Calculated properties

HISS predicts that the V-Nb-Fe compound V<sub>2</sub>NbFe in Fm-3m, #225 has a conventional cell volume (Z = 4) of 209.5 Å³ and a volume per atom of 13.10 Å³.
SevenNet-0 (machine-learned potential) predicts that Ta<sub>2</sub>GeSi<sub>3</sub> in Amm2, #38 has a unit cell volume (12 atoms) of 186.3 Å³ and a volume per atom of 15.53 Å³.
r2SCAN gives Sc<sub>2</sub>TaN<sub>2</sub> (scandium tantalum nitride) in P4/nmm, #129 a cell volume of 130.7 Å³, a number of atoms in the cell of 10 and a volume per atom of 13.07 Å³.
r2SCAN+rVV10 predicts that RbLi2Sb in Pmmn has a unit cell volume (8 atoms) of 232.6 Å³.
r2SCAN gives GaB<sub>3</sub>As<sub>3</sub>Bi in P3m1, #156 a conventional cell volume of 140.4 Å³ and a number of formula units Z of 1.
LDA predicts that CsRb<sub>2</sub>Au<sub>3</sub>Sb<sub>2</sub> (cesium rubidium gold antimonide) in R-3m, #166 has a unit cell volume (hexagonal axes) of 718.7 Å³ and a number of atoms in the cell of 24.
r2SCAN gives the Ti-Nb-Fe compound Ti<sub>3</sub>NbFe<sub>2</sub> in P4/mmm, #123 a unit-cell volume of 87.30 Å³ and a number of atoms in the cell of 6.
LDA gives the Sc-Pd-Zn compound ScPd<sub>2</sub>Zn in P4/mmm, #123 a unit cell volume (4 atoms) of 59.42 Å³.
HSE06 predicts that the Ca-Cu-Al compound CaCuAl in P4/nmm, #129 has a volume of the unit cell of 127.7 Å³, a number of formula units Z of 2 and a volume per atom of 21.29 Å³.
PBEsol predicts that FeB-type HfSi in Pnma, #62 has a cell volume V of 133.7 Å³ and a number of atoms in the cell of 8.
EAM (force field) predicts that the Co-Al-Ni compound Co<sub>2</sub>AlNi<sub>2</sub> in C2/m, #12 has a cell volume V of 119.6 Å³, a number of atoms in the cell of 10 and a volume per atom of 11.96 Å³.
HSE06 gives the Cu-Au-Zn compound CuAu<sub>2</sub>Zn in I-4m2, #119 a volume of the conventional unit cell of 123.4 Å³ and a number of formula units Z of 2.
r2SCAN predicts that AlYBN<sub>3</sub> in P3m1, #156 has a cell volume of 67.52 Å³ and a number of formula units Z of 1.
HSE06 predicts that Sn<sub>4</sub>ZnSeTe<sub>4</sub> in I4mm, #107 has a unit cell volume of 595.8 Å³ and a number of atoms in the cell of 20.
MACE-MPA-0 (machine-learned potential) gives Ta2CrFe in P42/mmc a cell volume V (16 atoms) of 232.9 Å³.
PET-OMAD-S (machine-learned potential) predicts that Zr2TiOs3 in P-3m1 has a unit cell volume of 97.52 Å³ and a number of formula units Z of 1.
RPBE predicts that beta-quartz SiO<sub>2</sub> has a cell volume of 126.9 Å³ and a number of formula units Z of 3.
PBEsol predicts that InNbO4 in I41md has a volume of the conventional unit cell (24 atoms) of 295.4 Å³.
PBEsol predicts that ZnMg<sub>3</sub>Se<sub>3</sub>Te in Pmm2, #25 has a unit cell volume of 213.8 Å³ and a number of formula units Z of 1.
LDA gives rutile OsO<sub>2</sub> a conventional cell volume (Z = 2) of 60.63 Å³ and a volume per atom of 10.11 Å³.
r2SCAN gives NiB in Pmma a conventional cell volume of 34.00 Å³ and a number of atoms in the cell of 4.
PBEsol gives In<sub>2</sub>GaAlS<sub>6</sub> (indium gallium aluminum sulfide) in P-6m2, #187 a volume of the unit cell of 206.3 Å³ and a number of atoms in the cell of 10.
HISS gives Hf4Ti2Si3Ge in Amm2 a cell volume (20 atoms) of 342.9 Å³.
r2SCAN gives Sr2Ni2O5 in Pbam a volume of the unit cell (Z = 2) of 218.3 Å³.
PBE predicts that antiperovskite CdCNi<sub>3</sub> in Pm-3m, #221 has a unit cell volume of 57.53 Å³, a number of formula units Z of 1 and a volume per atom of 11.51 Å³.
r2SCAN+rVV10 predicts that Er<sub>2</sub>TeSe<sub>2</sub> in Immm, #71 has a unit cell volume of 305.7 Å³ and a number of atoms in the cell of 10.
MACE-MPA-0 (machine-learned potential) predicts that CsBiO<sub>3</sub> (cesium bismuth oxide) in Pm-3m, #221 has a unit cell volume of 88.65 Å³ and a number of atoms in the cell of 5.
PET-OMAD-S (machine-learned potential) predicts that K<sub>6</sub>Si<sub>2</sub>O<sub>7</sub> in P2<sub>1</sub>/c, #14 has a unit cell volume of 505.8 Å³, a number of atoms in the cell of 30 and a volume per atom of 16.86 Å³.
PBE+D3(BJ) predicts that Al<sub>2</sub>S<sub>2</sub>Se in P-3m1, #164 has a cell volume V (Z = 1) of 110.0 Å³.
r2SCAN gives CaGe<sub>3</sub> (calcium germanide) in I4/mmm, #139 a volume of the unit cell of 665.0 Å³ and a number of formula units Z of 8.
PBEsol gives NaAg2GaCl6 in R3 a volume of the unit cell (hexagonal axes, Z = 3) of 668.4 Å³.
r2SCAN gives ScPtH<sub>3</sub> (scandium platinum hydride) in Cmcm, #63 a unit cell volume of 180.2 Å³ and a number of atoms in the cell of 20.